Task: estimate the PET-MAD-S 1.6 (machine-learned potential) result for rhombohedral In2Se (space group R-3m).
Answer: volume 27.9 Å³ per atom

Q: What does PET-OMAD-S (machine-learned potential) give for Ca4Cd (space group I4/m)?
A: The volume is 35.3 Å³ per atom.

Task: estimate the r²SCAN result for SrPtGeSi2 (space group I4mm).
Answer: real permittivity ε′ at 633 nm 0.84 and imaginary permittivity ε″ at 633 nm 11

Q: What does r²SCAN give for a nitrogen substitutional on oxygen in Al2SiO5 glass (mean across sites, Fermi energy at the valence band edge, with molecular N2 and molecular O2 as reference states) (remark: the same calculation in HSE06 failed its lab check; a learned potential made the glass)?
A: The formation energy E^f[X^q] at q = +1 is 4.76 eV, the formation energy E^f[X^q] at q = 0 is 5.05 eV and the formation energy E^f[X^q] at q = -1 is 6.66 eV.

Q: What does r²SCAN give for orthorhombic Sr5Ge4 (space group Pnma)?
A: The computed E_g is 0.00 eV.

Task: estimate the r²SCAN result for tetragonal Hf5Zn4In (space group P4/mmm).
Answer: E_f -0.21 eV atom⁻¹

Q: What does r²SCAN give for orthorhombic ZrAgB (space group Cmcm)?
A: The stiffness matrix element C44 is 90.7 GPa, the stiffness matrix element C55 is 155 GPa and the stiffness matrix element C66 is 116 GPa.

Task: estimate the MACE-MPA-0 (machine-learned potential) result for MgMn4Sn (space group F-43m).
Answer: volume 14.4 Å³ per atom

Task: estimate the r²SCAN result for KBeAsO4 (space group I-4).
Answer: energy above hull (E_hull) 14 meV atom⁻¹, atomization energy per atom 4.78 eV atom⁻¹ and mass per unit volume 3.19 g/cm³

Q: What does r²SCAN give for monoclinic Ba2YAlO5 (space group P2_1/c) (at T = 600 K)?
A: The ω at 50% κ_ph accumulation (100 nm grains) is 49 cm-1 and the ω at 90% κ_ph accumulation (100 nm grains) is 420 cm-1.

Q: What does r²SCAN give for Os-189 Moessbauer spectrometry of tetragonal Rb2BaOsO4 (space group I-4)?
A: The Os isomer shift relative to a ¹⁸⁹Ir source is -2.04 mm/s.

Q: What does r2SCAN+U give for triclinic Li6CuB4O10 (space group P-1)?
A: The energy above hull (E_hull) is 8 meV atom⁻¹ and the mass per unit volume is 2.61 g/cm³.

Q: What does r2SCAN + SOC give for conduction electrons in monoclinic Sn5Se7 (space group C2/m) (remark: The undoped crystal's own electrons and holes change the coefficient by 10 μV/K or more up to 10²¹ per cm³ at 300 K, up to 10²¹ at 600 K and up to 10²¹ at 900 K, and the second set's often at heavier doping and lower temperature too. Those values, of which some even have their sign reversed, hang on the overlap, and on giving electrons and holes the same relaxation time. r2SCAN can close a real gap. HSE06 gives these bands no gap)?
A: The Seebeck coefficient S at room temperature and doping concentration 1e+18 cm⁻³ is -6 μV K⁻¹, the Seebeck coefficient S at room temperature and doping concentration 1e+20 cm⁻³ is -11 μV K⁻¹ and the Seebeck coefficient S at room temperature and doping concentration 1e+21 cm⁻³ is -26 μV K⁻¹.

Task: estimate the r²SCAN result for monoclinic La2O(CN2)2 (space group C2/c) (at T = 600 K).
Answer: ω at 50% κ_ph accumulation (100 nm grains) 58 cm-1 and ω at 90% κ_ph accumulation (100 nm grains) 159 cm-1

Task: estimate the r²SCAN result for orthorhombic LuCu4Al (space group Cmmm).
Answer: real permittivity ε′ at 633 nm -12 and imaginary permittivity ε″ at 633 nm 7.0

Q: What does PBEsol+SOC give for Ir8Si (space group I4/mmm)?
A: The DOS near E_F (about ±0.2 eV) is 1.048 states/eV per atom.